Simulation summary

| Formula | Symmetry | System | Method | Remark | Result |
|---|---|---|---|---|---|
| Ge0.622Zn0.378Te | R3m | random alloy | r²SCAN+rVV10 | The semilocal gap was 0.06 eV narrower at other k-points than at the end members' valleys, so the gap is too wide by about that | enthalpy of mixing 5.9 meV atom⁻¹; interaction parameter Ω 0.050 eV per shared site; theoretical density 5.91 g/cm^3; relative volume of mixing ΔV$_{mix}$/V$_{Vegard}$ -2.3 % |
| Ag$_{2}$Ti | P4/nmm | - | EAM (force field) | - | softest optical mode frequency at q = 0 (negative if unstable) 58.58 cm^-1 |
| I$_{8}$LiMn$_{2}$Rb | P$\bar{3}$ | - | r²SCAN+U+rVV10 | - | local magnetic moment on Mn 4.36 Bohr magnetons |
| AlCsTe$_{3}$ | P2$_{1}$/c | - | r²SCAN+rVV10 | - | band center ε_5p − E$_{VBM}$ of occupied Te states -2.12 eV |
| CeK$_{2}$Li$_{2}$O$_{4}$ | C2/m | - | r²SCAN shifted to the HSE06 gap | - | lowest photon energy with direct absorption coefficient α$_{dir}$ ≥ 1 μm⁻¹ 4.49 eV; computed E$_{onset}$ − E$_{g}$ 0.18 eV; lowest photon energy with direct absorption coefficient α$_{dir}$ ≥ 10 μm⁻¹ 4.75 eV; direct contribution to the absorption coefficient at 589 nm 0.00 per μm; photovoltaic efficiency limit of a 0.5 μm film from direct optical transitions 0.0 % |
| Ca2Y2Al4O11 | Cm | - | DFT (r2SCAN) | - | lattice thermal conductivity along the a axis at 300 K from the Boltzmann transport equation with r2SCAN 2.72 W m-1 K-1; r2SCAN lattice thermal conductivity κ$_{L}$ in the b direction at 300 K from the phonon Boltzmann equation 3.16 W m-1 K-1; c-axis κ$_{lat}$ at 300 K from first-principles Boltzmann transport (r²SCAN) 2.92 W m-1 K-1; phonon MFP at 50% of cumulative κ$_{L}$ at 300 K from the Boltzmann transport equation with r2SCAN 19.6 nm; isotope-pure κ$_{ph}$ at T = 300 K, averaged over directions (BTE, r2SCAN) 2.94 W m-1 K-1; four-phonon scattering fraction for heat-carrying modes at 300 K from the Boltzmann transport equation with r2SCAN 11.5 % |
| Os2Ga5Si | Cmm2 | - | DFT (r2SCAN) | - | theoretical density 9.00 g/cm^3; energy above the lowest-energy combination of other phases 70 meV atom⁻¹; cohesive energy E$_{c}$ 4.63 eV per atom; density of states at the Fermi level 0.05 per eV per atom |
| Ca2SBr2 | R-3m | - | r²SCAN + spin-orbit coupling | - | valence-band split-off energy 0.25 eV; valence-band spin splitting 0.00 meV; coefficient α of the SOC-induced valence-band spin splitting 0.00 eV Å; CB spin splitting 0.00 meV; spin-splitting coefficient α for conduction electrons 0.00 eV Å |
| CaCu$_{2}$O$_{4}$ | I4$_{1}$/a | native Ca interstitial ($\mathrm{Ca_{i}}$), in equilibrium with the phases into which the crystal would decompose | r²SCAN with HSE06 band edges | - | formation energy at the VBM for charge state 0 5.02 eV |
| Nb$_{3}$Pd | Cmmm | - | DFT (r2SCAN) | - | minimum niobium–palladium bond distance d$_{min}$ 2.77 Å; shortest Nb–Nb distance 2.79 Å |
| (010) Cu$_{2}$FeS$_{4}$Si surface | Pmn2$_{1}$ | Cu$_{2}$S$_{2}$ termination above SiS | DFT (r2SCAN) | - | Fe magnetic moment (topmost sites, within atomic spheres) 3.24 Bohr magnetons |
| In$_{6}$LaNi$_{4}$ | I$\bar{4}$2m | - | DFT (r2SCAN) | - | formation enthalpy -0.35 eV per atom |